- NiPt3Zn4 (space group I4/mmm): r2SCAN interband ε2 (3 eV) 11, interband ε2 (5 eV) 7.0
- NbNi6Ge (space group P-6m2, hexagonal): r2SCAN interband ε2 (3 eV) 22, interband ε2 (5 eV) 9.2
- Sr2MnPtO6 (space group I4/m, tetragonal): r2SCAN+U interband ε2 (0.5 eV) 6.1, interband ε2 (0.75 eV) 7.7, interband ε2 (1 eV) 7.2, interband ε2 (1.25 eV) 5.6, interband ε2 (1.5 eV) 7.5, interband ε2 (2 eV) 5.2
- MgTaN2 (space group I4_1/amd, tetragonal): r2SCAN interband ε2 (3 eV) 5.7, interband ε2 (5 eV) 4.5
- SrZnSb2 (space group Pnma, orthorhombic): r2SCAN+rVV10 interband ε2 (3 eV) 22, interband ε2 (5 eV) 8.9
- IrPtB (space group Fdd2, orthorhombic): r2SCAN interband ε2 (3 eV) 13, interband ε2 (5 eV) 10
- Ba3Au4Si4 (space group C2/m, monoclinic): r2SCAN interband ε2 (3 eV) 8.1, interband ε2 (5 eV) 7.0
- Pd2PtSb4 (space group C2/m, monoclinic): r2SCAN interband ε2 (0.5 eV) 86, interband ε2 (0.75 eV) 53, interband ε2 (1 eV) 46, interband ε2 (1.25 eV) 35, interband ε2 (1.5 eV) 29, interband ε2 (2 eV) 24
- Th3Au2Si4 (space group C2/m, monoclinic): r2SCAN interband ε2 (0.5 eV) 55, interband ε2 (0.75 eV) 51, interband ε2 (1 eV) 36, interband ε2 (1.25 eV) 31, interband ε2 (1.5 eV) 28, interband ε2 (2 eV) 18
- Ba5Pd6Ge6 (space group Im-3m, cubic): r2SCAN interband ε2 (0.5 eV) 27, interband ε2 (0.75 eV) 9.4, interband ε2 (1 eV) 4.5, interband ε2 (1.25 eV) 3.9, interband ε2 (1.5 eV) 6.1, interband ε2 (2 eV) 13
- Ca3Ni2 (space group R-3, rhombohedral): r2SCAN interband ε2 (3 eV) 7.7, interband ε2 (5 eV) 1.8
- CaLa4S5 (space group I4/m, tetragonal): r2SCAN+rVV10 interband ε2 (0.5 eV) 36, interband ε2 (0.75 eV) 8.8, interband ε2 (1 eV) 4.0, interband ε2 (1.25 eV) 2.4, interband ε2 (1.5 eV) 1.6, interband ε2 (2 eV) 1.4
- YPdSn3 (space group I4mm, tetragonal): r2SCAN interband ε2 (3 eV) 17, interband ε2 (5 eV) 6.6
- GaHf3N2 (space group P6_3/mmc, hexagonal): r2SCAN interband ε2 (0.5 eV) 42, interband ε2 (0.75 eV) 56, interband ε2 (1 eV) 35, interband ε2 (1.25 eV) 27, interband ε2 (1.5 eV) 34, interband ε2 (2 eV) 26
- CsInGe (space group P4/nmm): r2SCAN interband ε2 (0.5 eV) 7.6, interband ε2 (0.75 eV) 8.9, interband ε2 (1 eV) 2.7, interband ε2 (1.25 eV) 1.5, interband ε2 (1.5 eV) 2.1, interband ε2 (2 eV) 24
- SrIrCuSi2 (space group I-4m2): r2SCAN interband ε2 (3 eV) 8.9, interband ε2 (5 eV) 6.0
- SrLa2Ni (space group R3m, rhombohedral): r2SCAN interband ε2 (0.5 eV) 60, interband ε2 (0.75 eV) 44, interband ε2 (1 eV) 32, interband ε2 (1.25 eV) 24, interband ε2 (1.5 eV) 18, interband ε2 (2 eV) 11
- La2Au4SnGe3 (space group P-4m2, tetragonal): r2SCAN interband ε2 (3 eV) 14, interband ε2 (5 eV) 7.4
- HfZrAl2 (space group P4/mmm, tetragonal): r2SCAN interband ε2 (3 eV) 15, interband ε2 (5 eV) 9.9
- YHf4Rh5 (space group P4/mmm, tetragonal): r2SCAN interband ε2 (3 eV) 8.9, interband ε2 (5 eV) 13
- La2Zn4Ga3Sn (space group P-4m2, tetragonal): r2SCAN interband ε2 (0.5 eV) 70, interband ε2 (0.75 eV) 45, interband ε2 (1 eV) 30, interband ε2 (1.25 eV) 27, interband ε2 (1.5 eV) 26, interband ε2 (2 eV) 27
- ScRu3B4 (space group Cmcm, orthorhombic): r2SCAN interband ε2 (3 eV) 18, interband ε2 (5 eV) 13
- C14H16AuS6 (space group P-1, triclinic): r2SCAN+rVV10 interband ε2 (3 eV) 0.54, interband ε2 (5 eV) 1.3
- Zr3N (space group R-3c): r2SCAN interband ε2 (3 eV) 12, interband ε2 (5 eV) 7.2
- Mg5Au4In (space group P4/mmm, tetragonal): r2SCAN interband ε2 (0.5 eV) 77, interband ε2 (0.75 eV) 70, interband ε2 (1 eV) 45, interband ε2 (1.25 eV) 38, interband ε2 (1.5 eV) 26, interband ε2 (2 eV) 8.6
- Ti2BiS (space group R3m, rhombohedral): r2SCAN interband ε2 (0.5 eV) 37, interband ε2 (0.75 eV) 34, interband ε2 (1 eV) 39, interband ε2 (1.25 eV) 33, interband ε2 (1.5 eV) 28, interband ε2 (2 eV) 21
- HoNiB4 (space group I4/mmm): r2SCAN interband ε2 (3 eV) 9.7, interband ε2 (5 eV) 7.4
- PtO(PO4) (space group C2/c, monoclinic): r2SCAN interband ε2 (0.5 eV) 12, interband ε2 (0.75 eV) 9.5, interband ε2 (1 eV) 5.5, interband ε2 (1.25 eV) 2.3, interband ε2 (1.5 eV) 1.6, interband ε2 (2 eV) 1.0
- LaMg3Ag2 (space group C2/m): r2SCAN interband ε2 (0.5 eV) 119, interband ε2 (0.75 eV) 67, interband ε2 (1 eV) 36, interband ε2 (1.25 eV) 21, interband ε2 (1.5 eV) 17, interband ε2 (2 eV) 13
- YZrIr (space group Pnma, orthorhombic): r2SCAN interband ε2 (0.5 eV) 66, interband ε2 (0.75 eV) 40, interband ε2 (1 eV) 24, interband ε2 (1.25 eV) 18, interband ε2 (1.5 eV) 18, interband ε2 (2 eV) 16
- Zr2Ni3Sn2 (space group R3m): r2SCAN interband ε2 (0.5 eV) 28, interband ε2 (0.75 eV) 29, interband ε2 (1 eV) 21, interband ε2 (1.25 eV) 16, interband ε2 (1.5 eV) 19, interband ε2 (2 eV) 17
- Ni3Co3Se8 (space group R-3m, rhombohedral): r2SCAN interband ε2 (3 eV) 11, interband ε2 (5 eV) 5.0